Calculated properties

[HSE06 hybrid DFT] (NH4)2MgRuF6 in I4/m: unit cell volume = 282.6 Å³, number of atoms in the cell = 36, volume per atom = 7.850 Å³
[DFT (PBE)] B2 YAu in Pm-3m: unit cell volume (2 atoms) = 46.78 Å³